Computed values

| Crystal | Space group | Functional | Calculated bandgap energy [eV] |
|---|---|---|---|
| SnZrHfO6 | I4mm | sX-LDA | 2.71 |
| TaTiS3 | P21/m | DFT-HSE06 | 0.00 |